compound & space group & theory & Seebeck coefficient at zero doping and 900 K with 1/τ(E) ∝ DOS(E) [μV/K] \\
\hline
ordered HgGe$_{0.5}$Si$_{0.5}$P$_{2}$ & No. 82 & HSE06 + SOC & -746 \\